With PBEsol, we obtain for Hg6Cu in R-3m a volume of the unit cell (hexagonal axes, Z = 3) of 452.0 Å³.
With PBE+D3, we obtain for Y₂Fe₁₄B in P4₂/mnm a cell volume V of 876.5 Å³, a number of formula units Z of 4 and a volume per atom of 12.89 Å³.
Calculations on Gd2MnCl in P3m1 with PBE yield a unit cell volume of 218.5 Å³ and a number of formula units Z of 2.
With r²SCAN, we obtain for CaAuAl₄Ge₂ in R-3m a unit cell volume (hexagonal axes, Z = 3) of 486.6 Å³.
With r²SCAN, we obtain for Sc₃Ni₄Zn₄ in Immm a unit-cell volume of 331.8 Å³ and a number of formula units Z of 2.
Calculations on CsKAgF₅ in Pmmm with r²SCAN yield a volume of the unit cell (Z = 1) of 160.7 Å³.
Calculations on Cd₂SrBr₆ in P-62m with r²SCAN yield a cell volume V of 251.9 Å³ and a number of formula units Z of 1.
With PBEsol, we obtain for Li₂CaSiO₄ in I-42m a volume of the conventional unit cell (16 atoms) of 162.6 Å³ and a volume per atom of 10.16 Å³.
With r2SCAN+rVV10, we obtain for BaCuInS₃ in Pmn2₁ a volume of the unit cell of 291.8 Å³ and a number of formula units Z of 2.
With PBE, we obtain for beta-CuBr in P63mc a conventional cell volume (4 atoms) of 93.97 Å³ and a volume per atom of 23.49 Å³.
With PBEsol, we obtain for Ba₃GeAlSn₂ in Imm2 a unit cell volume of 469.6 Å³, a number of formula units Z of 2 and a volume per atom of 33.54 Å³.
With r2SCAN+rVV10, we obtain for SrSc₂Se₄ in Pnma a unit cell volume of 685.2 Å³ and a number of formula units Z of 4.
Calculations on RhMo2Te4 in P-1 with r2SCAN+rVV10 yield a unit-cell volume of 700.8 Å³, a number of atoms in the cell of 28 and a volume per atom of 25.03 Å³.
Calculations on orthorhombic MgGeN2 in Pna21 with PET-OMat-S (machine-learned potential) yield a unit cell volume (Z = 4) of 193.4 Å³ and a volume per atom of 12.09 Å³.
With PET-OMat-S (machine-learned potential), we obtain for C₄H₁₄I₂CoN₂O₆ in P2₁/c a cell volume (58 atoms) of 749.4 Å³ and a volume per atom of 12.92 Å³.
With r²SCAN, we obtain for PbSnO₃ in P4mm (remark: doubtful) a unit cell volume (5 atoms) of 68.61 Å³.
With EAM (force field), we obtain for TaPt₂Cu in Pmmm a cell volume (Z = 1) of 58.48 Å³.
With r²SCAN, we obtain for Ti₃Ir₄Al₈ in Fm-3m a cell volume (120 atoms) of 1782 Å³.
With r²SCAN, we obtain for LiCa3SnSb in Pmc21 a unit cell volume (12 atoms) of 343.8 Å³ and a volume per atom of 28.65 Å³.
With MS2, we obtain for TaZrMo₄ in F-43m a unit cell volume (24 atoms) of 418.8 Å³ and a volume per atom of 17.45 Å³.
Calculations on BN in P-6m2 with rev-vdW-DF2 yield a cell volume V (Z = 2) of 35.36 Å³.
Calculations on TaTiNbMo₃ in Cm with r²SCAN yield a conventional cell volume of 197.8 Å³ and a number of formula units Z of 2.
With SevenNet-l3i5 (machine-learned potential), we obtain for LaYSc₂O₆ in I-42m a cell volume (20 atoms) of 260.9 Å³.
Calculations on GdSiCl in P-3m1 with r2SCAN+rVV10 yield a unit cell volume (6 atoms) of 138.7 Å³.